NiO [P42/mmc] by TM => cell volume V (4 atoms) 39.01 Å³
ScRuP [P6̄2m] by PBEsol => unit cell volume (9 atoms) 131.3 Å³, volume per atom 14.58 Å³
Y₂PtTe [R3̄m] by r2SCAN => unit cell volume (hexagonal axes, Z = 3) 325.3 Å³
MoFe₃Al₆Si₂ [P4/mmm] by r2SCAN => volume of the conventional unit cell (12 atoms) 156.2 Å³